{"compound": "Ru₂YLa₃", "space_group": "C2/m", "method": "r2SCAN", "imaginary part of the interband dielectric function at 0.5 eV": 42, "imaginary part of the interband dielectric function at 0.75 eV": 24, "imaginary part of the interband dielectric function at 1 eV": 17, "imaginary part of the interband dielectric function at 1.25 eV": 17, "imaginary part of the interband dielectric function at 1.5 eV": 16, "imaginary part of the interband dielectric function at 2 eV": 18}
{"compound": "KYHgCl6", "space_group": "P-31c", "method": "r2SCAN+rVV10", "atomic volume [Å^3/atom]": 30.0}
{"compound": "In₂Fe₃La₅", "space_group": "I2₁3", "method": "r2SCAN", "La-5d N(EF) per eV per La atom": 0.67, "La-4f N(EF) per eV per La atom": 0.091, "Fe-3d N(EF) per eV per Fe atom": 0.85, "In-5s N(EF) per eV per In atom": 0.020, "In-5p N(EF) per eV per In atom": 0.46}
{"compound": "Sc₄Te₄Se(110) slab", "space_group": "C2/m", "system": "7.5 Å film", "method": "PBEsol", "surface energy γ [J/m2]": 1.02}
{"compound": "Mn₂KO₄", "space_group": "P1̄", "method": "r2SCAN+U", "Pugh's ductility index (B/G)": 1.86, "longitudinal wave speed cL [km s⁻¹]": 6.22, "transverse sound velocity [km s⁻¹]": 3.48, "Debye velocity [km s⁻¹]": 3.88, "θ_Debye [K]": 485, "κ_min [W/m·K]": 1.3}
{"compound": "BiYSr₄Se₄", "space_group": "I4/m", "method": "r2SCAN", "K0 [GPa]": 45}
{"compound": "Tb3ONSe2", "space_group": "C2/m", "system": "interstitial H, in the growth that favours it most", "method": "r2SCAN with HSE06 band edges", "formation energy with the Fermi level at midgap [eV]": 0.54}
{"compound": "ordered Hf₀.₅Zr₀.₅O₂", "space_group": "P2₁", "system": "conduction-band electrons", "method": "HSE06 with spin–orbit coupling", "thermopower at 900 K for a doping level of 1e+18 cm⁻³ [μV/K]": -845, "thermopower at 900 K for a doping level of 1e+19 cm⁻³ [μV/K]": -647, "thermopower at 900 K for a doping level of 1e+20 cm⁻³ [μV/K]": -448, "thermopower at 900 K for a doping level of 1e+21 cm⁻³ [μV/K]": -252}
{"compound": "NaLiNpBr6", "space_group": "P-31c", "method": "r2SCAN+rVV10", "E_f [eV atom⁻¹]": -1.70}
{"compound": "Al₀.₅Y₀.₅B₂", "space_group": "P6/mmm", "system": "random solid solution", "method": "r2SCAN", "remark": "The cell didn't keep the structure that is given, since its atoms moved up to 0.9 Å from their sites, so its values are those of a distorted form", "E_f [eV atom⁻¹]": -0.28}
{"compound": "Ba3GeS5", "space_group": "Pnma", "system": "holes", "method": "HSE06 with spin–orbit coupling", "thermopower at 600 K for a doping level of 1e+18 cm⁻³ [μV/K]": 712, "thermopower at 600 K for a doping level of 1e+19 cm⁻³ [μV/K]": 514, "thermopower at 600 K for a doping level of 1e+20 cm⁻³ [μV/K]": 318, "thermopower at 600 K for a doping level of 1e+21 cm⁻³ [μV/K]": 132}
{"compound": "barium zirconium oxide (BaZrO₃)", "space_group": "R3̄c", "method": "r2SCAN", "electron Fröhlich parameter αe": 2.27, "polaron binding energy E_pol (electron) [meV]": 162, "effective mass of the electron polaron [m0]": 0.93, "hole polaron coupling constant (Froehlich alpha)": 4.00, "E_bind of the hole polaron [meV]": 295, "effective mass of the hole polaron [m0]": 5.2}
{"compound": "Rb₂IClF₆", "space_group": "P1", "method": "r2SCAN", "DOS effective mass md* of the conduction band [m0]": 10, "CB effective density of states at 300 K [cm^-3]": 8.2e+20, "ΔE to next CB [eV]": 0.27, "mh* [m0]": 12, "m*_DOS,h [m0]": 16, "valence-band effective DOS at 300 K [cm^-3]": 1.6e+21}
{"compound": "Sc₆Se₂S₃", "space_group": "C2/m", "system": "P_S defect (site 2 of 2), 1 in 9", "method": "MVS", "density of states within about 0.4 eV of the Fermi energy [states/eV per atom]": 0.482}
{"compound": "ZrSc₂Ba₃O₉", "space_group": "P3̄m1", "system": "+4.5% biaxial strain in the (11-20) plane, other dimensions held", "method": "PBEsol", "frequency of the lowest Γ-point optical mode (negative values denote imaginary frequencies) [cm^-1]": 54.09}
{"compound": "Al₂Ni₄Mg₃", "space_group": "P3̄m1", "method": "r2SCAN", "K0 [GPa]": 110}